La$_{8}$P$_{3}$Te$_{3}$S in #166 | r2SCAN+rVV10 | partial DOS of La 5d states at E$_{F}$ per eV and La atom: 0.67 | partial DOS of La 4f states at E$_{F}$ per eV and La atom: 0.082 | partial DOS of P 3p states at E$_{F}$ per eV and P atom: 0.056 | partial DOS of Te 5s states at E$_{F}$ per eV and Te atom: 0.002 | partial DOS of Te 5p states at E$_{F}$ per eV and Te atom: 0.067 | partial DOS of S 3p states at E$_{F}$ per eV and S atom: 0.057
L-Mg$_{2}$NF, aluminum at the magnesium position, in the growth that favours it most | r2SCAN with HSE06 band edges | formation energy (E$_{F}$ = E$_{g}$/2): 0.52 eV
ZnRhNiBa in #160 | r2SCAN | η$_{Q}$(Rh): 0.00 | electric field gradient (EFG) V$_{zz}$ at zinc nuclei: 9.97 ×10²¹ V/m² | η$_{Q}$(Zn): 0.00 | size of the Zn NMR quadrupolar coupling C$_{Q}$: 29.4 MHz | highest pure quadrupole resonance frequency of zinc: 8.83 MHz
Cd$_{3}$HgS$_{4}$ in #31 | r2SCAN+rVV10 | constant-volume specific heat capacity at 298 K: 0.278 J/g·K
RhCoLa$_{2}$O$_{6}$(11$\bar{2}$0) surface in #148, 5.6 Å film | r2SCAN | surface EA: 4.6 eV
K$_{2}$RbSbBr$_{6}$ in #146, oxygen at the bromine position (site 2 of 2), 1 in 18 | HSE06 | calculated width of the largest electronic gap close to E$_{F}$: 2.623 eV | calculated energy gap between occupied and unoccupied states: 0.968 eV | total spin moment m$_{s}$ of the cell: 1 Bohr magnetons | largest local spin magnetic moment μ$_{spin}$: 0.189 Bohr magnetons
Ca2Sb2O7 in Imma, interstitial Sb | r2SCAN with HSE06 band edges (remark: further charges may be stable) | (+1/0) level relative to the valence band maximum: 3.76 eV | (+1/0) level's depth below the conduction band minimum: 0.02 eV
In$_{4}$Pt$_{2}$LaSr in #38 | r2SCAN | C$_{abs}$/V of a small sphere in water (400–700 nm): 16 μm²/μm³ | C$_{abs}$/V of a small sphere in water (700–1350 nm): 6.1 μm²/μm³
Mg2TaN3 in Cmc21, (100) surface, 5.1 Å film | rev-vdW-DF2 (remark: doubtful: it includes the strain energy of another functional's geometry) | specific surface energy: 1.5 J m⁻²
CoBiLi$_{4}$O$_{6}$ in #5 | r2SCAN+U | number of electrons in occupied 6s states per Bi atom: 1.0 | centroid of the occupied Bi 6s PDOS (E$_{VBM}$ = 0): -8.85 eV | number of electrons in occupied 6p states per Bi atom: 1.1 | centroid of the occupied Bi 6p PDOS (E$_{VBM}$ = 0): -4.34 eV | number of electrons in occupied 3d states per Co atom: 7.2 | centroid of the occupied Co 3d PDOS (E$_{VBM}$ = 0): -1.72 eV
lacunar spinel Nb$_{4}$GaS$_{8}$ | r2SCAN | Nb spin moment: 0.00 Bohr magnetons
1T-nickel ditelluride in #164 | r2SCAN+D4 | magnetic moment: 0.0 μB/atom
CaSc$_{2}$O$_{4}$ (calcium scandium oxide) in #63, at 600 K | r2SCAN | lattice thermal conductivity (k$_{L}$): 5.2 W/mK | isotopically pure lattice thermal conductivity: 5.3 W/mK | κ$_{L}$ at 100 nm grain size: 4.4 W/mK | thermal diffusivity of the lattice: 1.6 mm²/s | ρc_v: 3.28 MJ/(m³ K) | anharmonic phonon line width in % of frequency (heat-capacity-weighted average): 3.7
Al$_{5}$Ti in #182 | PBEsol+SOC | magnetic moment: 0.2 μB/atom
TiFe4Sn in F-43m, 119Sn Mössbauer spectrum | r2SCAN | δ(Sn) relative to CaSnO$_{3}$ or SnO$_{2}$: 1.32 mm/s | Mössbauer quadrupole splitting of tin: 0.00 mm/s
Mo(110) on Ti2N(110) (anti-rutile structure) | r2SCAN+rVV10 | ideal work of separation: 3.84 J m⁻² | metal–substrate work of adhesion W$_{a}$ (not exceeding 2σ_metal): 3.84 J m⁻² | wetting angle: 82 degrees | interfacial spacing d: 1.73 angstrom